Compound, Space group, System, Functional, Result, experiment
A15 V3Si, -, dilute boron-for-silicon substitution (B_{Si}), r²SCAN, ΔH_sol at saturation 1.84 eV; volume change ΔV -6.3 Å³ per solute atom, -
intermetallic MgRh2Zn2Ga2, R-3m, -, r²SCAN, electron occupation of the 4p subshell per gallium atom 2.7; band center ε_4p − EF of occupied Ga states -3.69 eV, -
TaS2, -, "sheet, two layers, turned 180°, S over S", rev-vdW-DF2, electronic density of states near the Fermi level (within about 0.2 eV) 0.799 states/eV per atom; binding energy per unit area between the two layers 0.252 J/m2, -
Cs2SnP2Se6, P2_1/c, -, HSE, calculated min. direct gap 2.82 eV, band gap = 2.06 eV (monoclinic)